| compound | space group | system | theory | remark | result |
|---|---|---|---|---|---|
| cubic Y2O3 | Ia-3 | interstitial C | r2SCAN with HSE06 band edges | - | zero-phonon energy for hole capture at a centre of charge +1 3.00 eV; lattice reorganization energy λ (h⁺ capture, initial q = +1) 1.28 eV; mean energy of the phonons coupled to hole capture by a centre of charge +1 85 meV; lower-bound estimate of the Huang–Rhys parameter S for hole trapping in charge state +1 15.1; classical NMP hole-capture barrier (initial charge state +1) 0.58 eV; emission maximum assuming radiative hole capture by a center of charge +1 1.73 eV |
| HfRu5Al4 | P4/mmm | - | DFT (r2SCAN) | - | E_f -0.72 eV atom⁻¹ |
| stannite-type Cu2HgSnTe4 | - | Cu vacancy defect (VCu), in the growth that favours it most | r2SCAN+rVV10 with HSE06 band edges | - | formation energy at the VBM for charge state 0 0.37 eV; formation energy at the VBM for charge state -1 0.39 eV |
| rhombohedral Ga4AlSb5 | R3m, No. 160 | Si incorporated on the Ga sublattice (SiGa), site 3a at 0 0 0.6, in the growth that favours it most | r2SCAN+rVV10 with HSE06 band edges | - | formation energy at the VBM for charge state +1 0.30 eV; formation energy at the VBM for charge state 0 1.26 eV; formation energy at the VBM for charge state -1 2.61 eV |
| orthorhombic Cs2InTiCl6 | Immm, No. 71 | - | hybrid DFT (HSE06) | - | theoretical band gap 2.49 eV |
| tetragonal ZrTiSb | I4/mmm, No. 139 | - | DFT (r2SCAN) | - | Weiss constant θ -32 K |
| Al4As2O9 | Pbam | - | DFT (r2SCAN) | - | K/G 1.52; longitudinal sound velocity 7.65 km/s; transverse speed of sound 4.53 km/s; Debye sound velocity v_D 5.01 km/s; Debye temperature T_D 666 K; minimum phonon thermal conductivity 1.8 W m-1 K-1 |
| SrNiRuGe2 | I-4m2 | +1.5% biaxial strain in the (001) plane | MACE-MPA-0 (machine-learned potential) | without LO-TO splitting | maximum zone-center phonon frequency (no LO-TO splitting) 232 cm^-1 |
| monoclinic SbO2F | Cc, No. 9 | conduction electrons | HSE06 + SOC | - | thermopower at 300 K for a doping level of 1e+18 cm⁻³ -394 uV/K; thermopower at 300 K for a doping level of 1e+19 cm⁻³ -204 uV/K; thermopower at 300 K for a doping level of 1e+20 cm⁻³ -65 uV/K |
| RbLi2H3 | I4/mmm | - | DFT (r2SCAN) | - | volumetric mass density 2.138 g/cm3; mean NN distance 2.120 Å; Li–neighbour distance averaged over the 5 closest atoms 2.044 Å |
| Au(111)–Na2O(111) interface | - | - | r2SCAN+rVV10 | - | metal–substrate distance 2.81 Å |
| orthorhombic AlGaSbBi | I2_12_12_1, No. 24 | - | DFT (LDA) | - | enthalpy of mixing ΔH_mix from the P-4m2 end members Ga2SbBi and Al2SbBi 4.524 meV/atom; arithmetic mean of the Voigt and Reuss shear moduli 29.49 GPa; isotropic Young's modulus in the Voigt–Reuss–Hill (VRH) scheme 74.15 GPa; maximum phonon frequency at Γ (simulation cell) 307.9 cm^-1; Voigt-Reuss-Hill Poisson ratio ν_VRH 0.257; polycrystalline P-wave velocity 3.863 km/s |